Computed values

| compound | space group | case | method | remark | result |
|---|---|---|---|---|---|
| NbS2 | I4_1/a, No. 88 | - | DFT (r2SCAN) | - | lowest optical phonon at the zone centre (negative if imaginary) 53.89 cm⁻¹ |
| Ca10(PO4)6S | P-3 | - | DFT (r2SCAN) | - | mean phonon frequency (Ca) 207 cm-1; mean phonon frequency (P) 645 cm-1; mean phonon frequency (O) 494 cm-1; mean phonon frequency (S) 208 cm-1 |
| LaPt2GaAl | I-4m2 | - | DFT (r2SCAN) | - | field gradient Vzz (La) 11.8 ×10²¹ V/m²; field gradient's asymmetry (La) 0.00; quadrupole coupling size (La) 58.9 MHz; highest NQR line (La) 12.6 MHz; field gradient Vzz (Ga) -1.39 ×10²¹ V/m²; field gradient's asymmetry (Ga) 0.00 |
| K2TiF6 | P-3m1, No. 164 | hole transport | HSE06 + spin-orbit coupling | The holes are so heavy that they may hop rather than move in bands, which the calculation assumes | Seebeck coefficient at 900 K (doping 1e+18 per cm³) 951 μV/K; Seebeck coefficient at 900 K (doping 1e+19 per cm³) 753 μV/K; Seebeck coefficient at 900 K (doping 1e+20 per cm³) 555 μV/K; Seebeck coefficient at 900 K (doping 1e+21 per cm³) 357 μV/K |
| K4TlBr5 | Immm, No. 71 | - | r2SCAN+rVV10 | - | formation energy -1.77 eV per atom |
| Cu2CdGeSeS3 | Cm, No. 8 | - | DFT (r2SCAN) | - | energy above hull 14 meV/atom; cohesive energy 3.51 eV/atom; density 4.92 g/cm³ |
| Ca8Zn3CoSi8O28 | P-4 | - | r2SCAN+U | - | bulk modulus 99 GPa |
| BiScOsO6 | P-31c, No. 163 | - | DFT (r2SCAN) | - | sizes of spin moments (with spin-orbit coupling, Os) 0.86 μB; net spin moment (with spin-orbit coupling) 1.87 μB per formula unit |